Computed values

DFT (r2SCAN) predicts that Rh₃PtSn₄ (Pm, no. 6) has an energy above hull (E_hull) of 0.0 meV per atom, an E_coh of 4.91 eV atom⁻¹, an electronic DOS g(EF) of 0.37 per eV per atom, a Sommerfeld constant without mass enhancement of 6.96 mJ/(mol K²), a mass per unit volume of 10.67 g cm⁻³ and a spin-orbit-corrected formation energy per atom of -0.515 eV atom⁻¹.
r2SCAN+rVV10 gives NiAuGa₂Te₄ (I4̄, no. 82) an energy above hull (E_hull) of 90 meV per atom, an E_coh of 3.31 eV atom⁻¹, an electronic DOS g(EF) of 0.21 per eV per atom, a Sommerfeld constant without mass enhancement of 3.84 mJ/(mol K²), a mass per unit volume of 6.76 g cm⁻³ and a spin-orbit-corrected formation energy per atom of -0.203 eV atom⁻¹.
DFT (r2SCAN) gives Zr₄Zn₂O (C2/m, no. 12) an energy above hull (E_hull) of 26 meV per atom, an E_coh of 5.10 eV atom⁻¹, an electronic DOS g(EF) of 0.87 per eV per atom, a Sommerfeld constant without mass enhancement of 14.42 mJ/(mol K²) and a mass per unit volume of 6.92 g cm⁻³.
DFT (r2SCAN) gives Sc₁₂Co₆Zn (Im3̄, no. 204) an energy above hull (E_hull) of 77 meV per atom, an E_coh of 4.27 eV atom⁻¹, an electronic DOS g(EF) of 0.91 per eV per atom, a Sommerfeld constant without mass enhancement of 40.5 mJ/(mol K²) and a mass per unit volume of 4.46 g cm⁻³.
DFT (r2SCAN) predicts that Nb₂Ni₃Cu (P6₃/mmc, no. 194) has an energy above hull (E_hull) of 69 meV per atom, an E_coh of 5.25 eV atom⁻¹, an electronic DOS g(EF) of 0.73 per eV per atom, a Sommerfeld constant without mass enhancement of 10.38 mJ/(mol K²) and a mass per unit volume of 9.07 g cm⁻³.
DFT (r2SCAN) predicts that CaCo₂ (Fd3̄m, no. 227) has an energy above hull (E_hull) of 181 meV per atom, an E_coh of 3.66 eV atom⁻¹, an electronic DOS g(EF) of 0.70 per eV per atom, a Sommerfeld constant without mass enhancement of 4.98 mJ/(mol K²) and a mass per unit volume of 5.59 g cm⁻³.
r2SCAN+rVV10 predicts that AuInSb (P3m1, no. 156) has an energy above hull (E_hull) of 104 meV per atom, an E_coh of 3.16 eV atom⁻¹, an electronic DOS g(EF) of 0.50 per eV per atom, a Sommerfeld constant without mass enhancement of 3.54 mJ/(mol K²), a mass per unit volume of 9.90 g cm⁻³ and a spin-orbit-corrected formation energy per atom of -0.085 eV atom⁻¹.
DFT (r2SCAN) gives Ca2Pd4Sn3Ge (P-4m2) an energy above hull (E_hull) of 45 meV per atom, an E_coh of 4.09 eV atom⁻¹, an electronic DOS g(EF) of 0.43 per eV per atom, a Sommerfeld constant without mass enhancement of 10.1 mJ/(mol K²), a mass per unit volume of 7.21 g cm⁻³ and a spin-orbit-corrected formation energy per atom of -0.664 eV atom⁻¹.
DFT (r2SCAN) gives Ba₃AuIn₃Ge₂ (P6̄2m, no. 189) an energy above hull (E_hull) of 95 meV per atom, an E_coh of 3.32 eV atom⁻¹, an electronic DOS g(EF) of 0.34 per eV per atom, a Sommerfeld constant without mass enhancement of 7.20 mJ/(mol K²), a mass per unit volume of 6.93 g cm⁻³ and a spin-orbit-corrected formation energy per atom of -0.607 eV atom⁻¹.
DFT (r2SCAN) gives TiTaFe₂ (Fm3̄m, no. 225) an energy above hull (E_hull) of 29 meV per atom, an E_coh of 5.63 eV atom⁻¹, an electronic DOS g(EF) of 0.51 per eV per atom, a Sommerfeld constant without mass enhancement of 4.76 mJ/(mol K²), a mass per unit volume of 10.29 g cm⁻³ and a spin-orbit-corrected formation energy per atom of -0.144 eV atom⁻¹.
r2SCAN+rVV10 gives C12H16AuS8 (P1) an energy above hull (E_hull) of 115 meV per atom, an E_coh of 4.31 eV atom⁻¹, an electronic DOS g(EF) of 0.13 per eV per atom, a Sommerfeld constant without mass enhancement of 11.1 mJ/(mol K²), a mass per unit volume of 2.34 g cm⁻³ and a spin-orbit-corrected formation energy per atom of -0.031 eV atom⁻¹.
DFT (r2SCAN) gives TiRh5Ga2 (I4/mmm) an energy above hull (E_hull) of 31 meV per atom, an E_coh of 5.36 eV atom⁻¹, an electronic DOS g(EF) of 0.65 per eV per atom, a Sommerfeld constant without mass enhancement of 12.32 mJ/(mol K²) and a mass per unit volume of 10.57 g cm⁻³.
DFT (r2SCAN) predicts that BaAg₃Al₅ (Cmcm, no. 63) has an energy above hull (E_hull) of 14 meV per atom, an E_coh of 3.37 eV atom⁻¹, an electronic DOS g(EF) of 0.32 per eV per atom, a Sommerfeld constant without mass enhancement of 6.75 mJ/(mol K²) and a mass per unit volume of 5.26 g cm⁻³.
DFT (r2SCAN) predicts that Rb₅F₆ (C2/m, no. 12) has an energy above hull (E_hull) of 87 meV per atom, an E_coh of 3.38 eV atom⁻¹, an electronic DOS g(EF) of 1.12 per eV per atom, a Sommerfeld constant without mass enhancement of 29.1 mJ/(mol K²) and a mass per unit volume of 3.30 g cm⁻³.
DFT (r2SCAN) predicts that Li₅Ni₃N₃ (P6̄2m, no. 189) has an energy above hull (E_hull) of 0.0 meV per atom, an E_coh of 3.70 eV atom⁻¹, an electronic DOS g(EF) of 0.30 per eV per atom, a Sommerfeld constant without mass enhancement of 7.8 mJ/(mol K²) and a mass per unit volume of 3.36 g cm⁻³.
DFT (r2SCAN) gives Y₈SiP₃Se₄ (R3̄m, no. 166) an energy above hull (E_hull) of 0.0 meV per atom, an E_coh of 5.54 eV atom⁻¹, an electronic DOS g(EF) of 0.31 per eV per atom, a Sommerfeld constant without mass enhancement of 11.7 mJ/(mol K²) and a mass per unit volume of 5.01 g cm⁻³.
DFT (r2SCAN) predicts that VFeNiIr (Pmmm, no. 47) has an energy above hull (E_hull) of 18 meV per atom, an E_coh of 5.62 eV atom⁻¹, an electronic DOS g(EF) of 0.48 per eV per atom, a Sommerfeld constant without mass enhancement of 4.56 mJ/(mol K²), a mass per unit volume of 11.96 g cm⁻³ and a spin-orbit-corrected formation energy per atom of -0.336 eV atom⁻¹.
DFT (r2SCAN) predicts that β-MoB (Cmcm) has an energy above hull (E_hull) of 12 meV per atom, an E_coh of 6.42 eV atom⁻¹, an electronic DOS g(EF) of 0.43 per eV per atom, a Sommerfeld constant without mass enhancement of 2.02 mJ/(mol K²) and a mass per unit volume of 8.61 g cm⁻³. Measurements on MoB (Cmcm) find a density of 8.4 g/cm³ (β). Measurements on MoB (phase not stated) find a Sommerfeld coefficient of 2.32 mJ/(mol K²).
r2SCAN+U gives Ba3Ni2O6 (I4/mmm) an energy above hull (E_hull) of 64 meV per atom, an electronic DOS g(EF) of 0.44 per eV per atom, a Sommerfeld constant without mass enhancement of 11.3 mJ/(mol K²) and a mass per unit volume of 6.22 g cm⁻³.
DFT (r2SCAN) predicts that CeIrGaH (P4/nmm, no. 129) has an energy above hull (E_hull) of 33 meV per atom, an E_coh of 4.82 eV atom⁻¹, an electronic DOS g(EF) of 0.65 per eV per atom, a Sommerfeld constant without mass enhancement of 6.16 mJ/(mol K²), a mass per unit volume of 10.28 g cm⁻³ and a spin-orbit-corrected formation energy per atom of -0.744 eV atom⁻¹.
DFT (r2SCAN) gives Mg₂PtIrO₈ (Cmmm, no. 65) an energy above hull (E_hull) of 93 meV per atom, an E_coh of 4.58 eV atom⁻¹, an electronic DOS g(EF) of 0.35 per eV per atom, a Sommerfeld constant without mass enhancement of 10.0 mJ/(mol K²), a mass per unit volume of 7.16 g cm⁻³ and a spin-orbit-corrected formation energy per atom of -1.355 eV atom⁻¹.
r2SCAN+rVV10 gives RbPdTe (C2/m, no. 12) an energy above hull (E_hull) of 33 meV per atom, an E_coh of 3.35 eV atom⁻¹, an electronic DOS g(EF) of 0.32 per eV per atom, a Sommerfeld constant without mass enhancement of 2.25 mJ/(mol K²), a mass per unit volume of 5.48 g cm⁻³ and a spin-orbit-corrected formation energy per atom of -0.748 eV atom⁻¹.
DFT (r2SCAN) predicts that Hf₂NbZn₆ (P6/mmm, no. 191) has an energy above hull (E_hull) of 58 meV per atom, an E_coh of 3.32 eV atom⁻¹, an electronic DOS g(EF) of 0.58 per eV per atom, a Sommerfeld constant without mass enhancement of 12.33 mJ/(mol K²), a mass per unit volume of 9.68 g cm⁻³ and a spin-orbit-corrected formation energy per atom of -0.211 eV atom⁻¹.
DFT (r2SCAN) predicts that Sr₃Pd₇Ga₂ (R3̄m, no. 166) has an energy above hull (E_hull) of 0.0 meV per atom, an E_coh of 4.05 eV atom⁻¹, an electronic DOS g(EF) of 0.32 per eV per atom, a Sommerfeld constant without mass enhancement of 9.1 mJ/(mol K²) and a mass per unit volume of 8.14 g cm⁻³.